r2SCAN predicts that Al8NiSc2 (P4/mmm, No. 123) has a calculated band gap of 0.0 eV.

HSE06 gives Mg2Ba2GeSi (P4mm, No. 99) a calculated band gap of 0.0 eV.

sX-LDA gives Ga6NP4As (P3m1, No. 156) a calculated band gap of 0.0 eV.

HSE12 predicts that Y6FeSb2 (P-62m) has a calculated band gap of 0.0 eV.